With DFT-r2SCAN, we obtain for TaGe2 on a Ge(111) substrate an areal energy density of the interface of 1.47 J/m2.
With DFT-r2SCAN, we obtain for PdSb on a GaN(0001) substrate an areal energy density of the interface of 1.63 J/m2.